Compound; Space group; Case; Theory; Remark; Result
Er3NiGaS7; P63; -; r2SCAN shifted to the HSE06 gap; -; "ordinary refractive index at 589 nm 2.60; nc(589 nm) 2.68"
rhombohedral Ba₂Sr(AsO₄)₂; No. 166; -; r2SCAN meta-GGA; has imaginary modes; "high-frequency relative permittivity 3.25; optical index n 1.80; linear birefringence 0.026; sub-gap reflectivity R 0.082; electronic polarizability 20.3 Å³ per formula unit; frequency of the highest polar LO mode 932 1/cm"
orthorhombic Au₄InGeSb₂; No. 69; -; r2SCAN meta-GGA; -; "⟨q_Bader⟩(Au) -0.60 e; ⟨q_Bader⟩(In) 0.78 e; ⟨q_Bader⟩(Ge) 0.47 e; ⟨q_Bader⟩(Sb) 0.58 e"
NaAc2FeS6; Fm-3m; -; optB88-vdW; doubtful: it includes the strain energy of another functional's geometry; enthalpy of formation -1.40 eV/atom
monoclinic Sr₂GeBr₆; No. 14; -; r2SCAN+rVV10; -; "energy above the convex hull 11 meV/atom; cohesive energy per atom 3.66 eV/atom; D_calc 4.42 g/cc"
monoclinic CeEr₃S₆; No. 11; temp. 300 K; r2SCAN meta-GGA; -; "intragrain lattice thermal conductivity along a for a grain size of 100 nm 1.6 W m⁻¹ K⁻¹; κL along b in a single 100 nm grain 3.2 W m⁻¹ K⁻¹; phonon thermal conductivity in the c direction inside one 100 nm grain 2.0 W m⁻¹ K⁻¹"
hexagonal potassium chromite (KCrO₂); No. 194; -; r2SCAN+U; -; "energy above the convex hull 0.0 meV/atom; D_calc 4.27 g/cc"
V2Co2Rh; P4/mbm; -; r2SCAN meta-GGA; -; density of electronic states at εF 0.66 per eV per atom